Calculated properties

At the DFT (r2SCAN) level, Cs2Rb8Cr11Te16 (space group P1) shows a cell volume V of 1347 Å³ and a number of atoms in the cell of 37.